{"compound": "AlNi6Ga", "space_group": "P4/mmm", "method": "PBEsol+DMFT", "linear specific heat coefficient γ [mJ/(mol K²)]": 45.536}
{"compound": "Zr₄NiSi", "space_group": "I422, no. 97", "method": "PBEsol+DMFT", "linear specific heat coefficient γ [mJ/(mol K²)]": 16.464}
{"compound": "LaCoNiAs2", "space_group": "P4/nmm", "method": "PBEsol+DMFT", "linear specific heat coefficient γ [mJ/(mol K²)]": 7.350}
{"compound": "TiCo₄Pt", "space_group": "F4̄3m, no. 216", "system": "biaxial ε_∥ = -0.5%, (111) plane", "method": "PBEsol+DMFT", "linear specific heat coefficient γ [mJ/(mol K²)]": 73.08}